{"compound": "Rb₃Sc(BO₃)₂", "space_group": "P-3m1", "method": "r2SCAN", "electron density-of-states effective mass [m_e]": 0.63, "NC (300 K) [cm^-3]": 1.2e+19, "spacing of the two lowest CBs [eV]": 1.07, "hole mass [m_e]": 1.9, "density-of-states mass md* for holes [m_e]": 3.6, "effective DOS Nv (T = 300 K) [cm^-3]": 1.7e+20}